DFT results

Calculations on AlAuS2 (Pccm) with r²SCAN+rVV10 yield an absolute value of the nuclear quadrupole coupling constant of sulfur of 8.38 MHz and a highest ν_NQR(S) of 4.69 MHz.
With r²SCAN+rVV10, we obtain for La6Sb2PSe3 (C2/m) an interband contribution to ε2 at 0.5 eV of 21, an interband contribution to ε2 at 0.75 eV of 5.2, an interband contribution to ε2 at 1 eV of 2.0, an interband contribution to ε2 at 1.25 eV of 1.1, an interband contribution to ε2 at 1.5 eV of 0.78 and an interband contribution to ε2 at 2 eV of 3.8.
Calculations on V3GaC (Pm-3m) (on the lattice of Ti3GaC) with HSE06 yield a calculated band gap of 0.0 eV.
With HSE06, we obtain for α-cristobalite GeO2 (P41212) (-2.4% uniaxial strain along [110]) a CBM effective mass of 0.44 mₑ.